## TmZnSn (P6₃/mmc, No. 194), in the TmZnAl lattice
DFT-HSE06 results
net moment: 0.34 μB/atom

## Cr₅B₂Ge (I4/mcm, No. 140), neutral Ge_B center, 32-site supercell
mBEEF results
density of states within about 0.4 eV of the Fermi level: 0.907 states/eV per atom

## Rb₂LiTiCl₆ (C2/m, No. 12)
r2SCAN+U+rVV10 results
quadrupole coupling size (Li): 0.048 MHz
highest NQR line (Li): 0.025 MHz
field gradient Vzz (Ti): 8.51 ×10²¹ V/m²
field gradient's asymmetry (Ti): 0.66
quadrupole coupling size (Ti): 50.9 MHz
highest NQR line (Ti): 10.4 MHz

## InAl₂P₃ (Cc, No. 9), Hᵢ center, at the chemical potential limit most favorable to the defect
r2SCAN with HSE06 band edges results
formation energy with Fermi level at valence band top (charge +1): 0.72 eV
formation energy with Fermi level at valence band top (charge -1): 3.47 eV

## TaNbCN (R3̄m, No. 166), ε_[0001] = +2.4%, uniaxial
DFT-PBEsol results
density of states within about 0.2 eV of the Fermi level: 0.300 states/eV per atom
energy relative to the unstrained cell: 7.387 meV/atom
uniaxial stress, positive in tension: 9.330 GPa

## CuAsO₄ (C2/m, No. 12), Mo_As center
r2SCAN+rVV10 with HSE06 band edges results
transition level above valence band (+1/0): 1.31 eV
transition level below conduction band (+1/0): 0.84 eV

## BeHCl (Cmc2₁, No. 36)
r2SCAN+rVV10 results
field gradient Vzz (Be): -0.24 ×10²¹ V/m²
field gradient's asymmetry (Be): 0.98
quadrupole coupling size (Be): 0.309 MHz
highest NQR line (Be): 0.178 MHz
field gradient Vzz (H): 1.48 ×10²¹ V/m²
field gradient's asymmetry (H): 0.29

## defect chalcopyrite CdIn₂Se₄
r2SCAN+rVV10 results
field gradient Vzz (Cd): -0.135 ×10²¹ V/m²
field gradient's asymmetry (Cd): 0.00
field gradient Vzz (Se): -15.0 ×10²¹ V/m²
field gradient's asymmetry (Se): 0.60

## orthorhombic GdScO₃
a search for hops corrected in HSE06 (with a learned potential, which alone relaxed some or all structures) results
migration barrier for interstitial H in all three directions, by HSE06: 0.565 eV

## Mg2Pt4Zn3 (C2/m)
DFT-r2SCAN results
volume: 14.8 Å³/atom

## BaEuAg₂As₂ (P3̄m1, No. 164)
r2SCAN+rVV10 results
net moment: 1.17 μB/atom

## BaSr₂Hf₂O₇ (I4/mmm, No. 139)
DFT-r2SCAN results
gap slope with pressure: 10.7 meV/GPa
theoretical gap slope with log volume: -1.56 eV
theoretical least direct gap slope with log volume: -0.14 eV
hydrostatic bulk modulus: 145 GPa

## TaNb₃SbN₃ (Cm, No. 8)
DFT-PBEsol results
bulk modulus: 158 GPa

## Ba₂SnSe₂S₂ (P2₁/m, No. 11)
r2SCAN and r2SCAN+rVV10 results
static permittivity: 15.2

## Li3InU3Se8 (R-3m)
DFT-r2SCAN results
volume: 25.3 Å³/atom

## Fe₂Pt₂PdMn₂Ni (C2/m, No. 12)
SOGGA results
remark: doubtful: it includes the strain energy of another functional's geometry
energy of mixing from Fe2Pt2PdNi3 and Fe2Pt2PdMn3 in the C2/m structure: -60.15 meV/atom

## Mg₂HgSe₃ (Cc, No. 9), at T = 300 K
r2SCAN+rVV10 results
median free path (heat carriers): 21 nm
median speed (heat carriers): 1.5 km/s
median lifetime (heat carriers): 15 ps

## Mg₁₂PdIn₃ (P4/mmm, No. 123)
DFT-r2SCAN results
electrons per atom (filled shells, Pd 4d): 9.7
band centre from the Fermi level (filled shells, Pd 4d): -3.08 eV
electrons per atom (filled shells, In 5s): 1.7
band centre from the Fermi level (filled shells, In 5s): -5.59 eV
electrons per atom (filled shells, In 5p): 3.6
band centre from the Fermi level (filled shells, In 5p): -2.50 eV

## I4/m Nb₂₁S₈(110) on Pm3̄m SrMg(100)
r2SCAN+rVV10 results
work of separation: 2.32 J/m²
shortest distance across: 2.66 Å

## CaY₄Zn₅ (P4/mmm, No. 123)
DFT-r2SCAN results
colour CIELAB (L*): 76
colour CIELAB (a*): 0.00
colour CIELAB (b*): 2
colour CIELAB (C*): 2

## MoP₂O₇ (C2/c, No. 15)
r2SCAN+U results
nearest neighbours (P–O): 1.50 Å
nearest neighbours (Mo–O): 1.98 Å

## ordered RuAs₀.₅P₁.₅ (Pm, No. 6)
DFT-r2SCAN results
remark: signs depend on the cell's orientation
electrons' part of the Pockels coefficient (r11): -0.83 pm/V
electrons' part of the Pockels coefficient (r21): -0.27 pm/V
electrons' part of the Pockels coefficient (r33): -0.27 pm/V
electrons' part of the Pockels coefficient (r31): -0.07 pm/V
electrons' part of the Pockels coefficient (r62): -0.22 pm/V
electrons' part of the Pockels coefficient (r13): -0.09 pm/V

## Rb₃BAsP (Cc, No. 9)
r2SCAN+rVV10 results
mean Bader basin volume (Rb): 30.1 Å³
mean Bader basin volume (B): 17.4 Å³
mean Bader basin volume (As): 45.9 Å³
mean Bader basin volume (P): 41.1 Å³

## RbAgCoBr₄ (P2₁/m, No. 11)
DFT-HSE06 results
sizes of the largest moments within atomic spheres (Co): 2.59 μB